With HISS, we obtain for MgLaLuSiO₆ in R3 (remark: doubtful: it includes the strain energy of another functional's geometry) an excess enthalpy over a mechanical mixture of R3̄ MgLa₂SiO₆ and R3̄ MgLu₂SiO₆ of 24.42 meV atom⁻¹.